Simulation summary

Q: What does r²SCAN+rVV10 with HSE06 band edges give for a tetragonal CdSnP₂(110)/cubic CuI(110) stack (remark: not checked against measurements)?
A: The ΔE_v (CdSnP₂ relative to CuI) is -0.10 eV and the ΔE_c (CdSnP₂ relative to CuI) is -1.46 eV.

Q: What does r²SCAN+SOC give for p-type transport in Au1 O2 Rb1 (space group Cmcm)?
A: The 600 K Seebeck coefficient when doped to 1e+18 carriers per cubic centimeter is 802 uV/K, the 600 K Seebeck coefficient when doped to 1e+19 carriers per cubic centimeter is 603 uV/K, the 600 K Seebeck coefficient when doped to 1e+20 carriers per cubic centimeter is 405 uV/K and the 600 K Seebeck coefficient when doped to 1e+21 carriers per cubic centimeter is 211 uV/K.

Q: What does HSE06 give for Li on Sr's site in Sr2BiScO6 (space group P21/c)?
A: The E(+/2+) - E_VBM is 0.73 eV, the E_CBM - E(+/2+) is 2.98 eV, the E(−/+) - E_VBM is 1.00 eV and the E_CBM - E(−/+) is 2.71 eV.

Task: estimate the r²SCAN+U+rVV10 result for H4 Ni3 O5 (space group P-3m1).
Answer: formation energy per atom -1.16 eV/atom

Q: What does GGA-PBEsol give for Mg3Al (space group Fm-3m)?
A: The volume is 20.5 Å3/atom.

Q: What does r²SCAN give for In₂₈.₅Si₇.₇Ga₂.₃O₆₁.₅ glass (remark: a learned potential made the glass)?
A: The ε(0) is 14.111.

Task: estimate the HSE06 result for the (0 0 1) surface plane of S8 V9 (space group P1) (V₂S₂ termination above S, from the bulk band edges).
Answer: surface electron affinity χ 3.79 eV

Q: What does WC give for Hf1 Mg1 O6 Sc2 (space group R-3)?
A: The direction-averaged hole mass m_h (harmonic mean) is 2.761 m0.

Q: What does r²SCAN give for Al12 Ca1 O27 Si4 (space group P-3)?
A: The ∂E_g/∂p is 46.2 meV/GPa, the calculated slope of E_g versus the natural logarithm of volume is -10.4 eV, the calculated direct band gap deformation potential ∂E_g,dir/∂ln V is -11.6 eV and the bulk modulus −V(∂P/∂V) is 225 GPa.

Q: What does GGA-PBEsol give for AlVO4 (space group Fd-3m)?
A: The lowest zone-centre optic mode frequency (negative when imaginary) is 142.8 cm⁻¹, the one-third of the trace of the high-frequency dielectric tensor is 4.341, the n_avg (long-wavelength limit, mean over directions) is 2.083 and the refractive index difference n_e − n_o is 0.000.

Task: estimate the r²SCAN result for Ba4 Ir1 Sr5 (space group I4/mmm).
Answer: volume 54.4 Å3/atom

Task: estimate the r²SCAN+U+rVV10 result for FrV2Cl8 (space group C2/m).
Answer: electric field gradient (EFG) V_zz at francium nuclei 3.19 ×10²¹ V/m², EFG asymmetry parameter η at the Fr site 0.95, electric field gradient (EFG) V_zz at vanadium nuclei 3.74 ×10²¹ V/m², EFG asymmetry parameter η at the V site 0.13, magnitude of C_Q(V) 4.70 MHz and highest pure quadrupole resonance frequency of vanadium 1.01 MHz

Task: estimate the PET-OMAD-S (machine-learned potential) result for C1 Ta4 (space group I4₁/amd).
Answer: lowest zone-centre optic mode frequency (negative when imaginary) 49.77 cm⁻¹

Q: What does r²SCAN give for Cu1 Pd1 Sr1 (space group Imma)?
A: The elastic constant C11 is 112 GPa, the elastic constant C12 is 47.6 GPa, the elastic constant C13 is 66.3 GPa, the elastic constant C22 is 125 GPa, the elastic constant C23 is 53.6 GPa and the elastic constant C33 is 105 GPa.

Task: estimate the r²SCAN+rVV10 result for Cr1 P1 S2 Se2 (space group C2/m).
Answer: largest spin magnetic moment in an atom-centered sphere 2.77 μB

Task: estimate the M05 result for C6H10Cl4N4Pt (space group P-1).
Answer: calculated bandgap energy 5.14 eV